Within r2SCAN meta-GGA, CaGa [I4/mmm] is found to have an interband ε2 at 3 eV of 7.5 and an interband ε2 at 5 eV of 6.2.

Within r2SCAN meta-GGA, Al₂TbGe₂ [No. 164] is found to have an interband ε2 at 0.5 eV of 8.0, an interband ε2 at 0.75 eV of 16, an interband ε2 at 1 eV of 24, an interband ε2 at 1.25 eV of 14, an interband ε2 at 1.5 eV of 13 and an interband ε2 at 2 eV of 14.